First-principles data

We ran r2SCAN+rVV10 on a film of K2Se(110) on RbLaSe2(10-14) and found that its work of separation is 0.403 J m⁻², its shortest interatomic distance across the interface is 3.06 Å and its interface dipole Δ is -0.627 eV. We ran r2SCAN+rVV10 on Pm-3m TmAu(110) on Imma Zn2SnO4(010) [spinel (110)] (remark: this method failed a lab check: work of separation) and found that its work of separation is 3.75 J m⁻². When a film of bcc W(110) on Mo2N(101) is calculated with r2SCAN+rVV10, the work of separation is 5.35 J m⁻², the shortest interatomic distance across the interface is 2.44 Å and the work function difference (film minus the substrate) is 1.31 eV. When a film of Ni(111) on YGa2(0001) is calculated with r2SCAN+rVV10, the work of separation is 3.57 J m⁻², the shortest interatomic distance across the interface is 2.48 Å and the work function difference (film minus the substrate) is 0.712 eV.